First-principles data

C₁₀H₁₁N₃O₂ in P1̄ / r2SCAN+rVV10 / effective mass of electrons at an angle of 9° to the crystallographic b axis 4.1 m_e / effective electron mass at 9° to the a direction 14 m_e
KTcF₅ in C2/c / r2SCAN / effective electron mass in the c direction 0.45 m_e / electron effective mass along [010] 33 m_e
KLi₆WO₆ in R3̄m / r2SCAN+U / effective mass of conduction electrons within the a–b plane 8.7 m_e / effective electron mass in the c direction 16 m_e
Li₂HfSe₃ in C2/m / r2SCAN / electron effective mass along [010] 0.40 m_e / effective electron mass at 6° to the [101] direction 0.46 m_e / effective electron mass at 5° to the [101̄] direction 1.5 m_e